Calculated properties

| Compound | Symmetry | Method | Maximum absolute site-projected moment within Co spheres [μ_B] | Maximum absolute site-projected moment within Tc spheres [μ_B] | Maximum absolute site-projected moment within O spheres [μ_B] |
|---|---|---|---|---|---|
| Ba3CoTc2O9 | C2/m | HSE | 2.65 | 1.01 | 0.17 |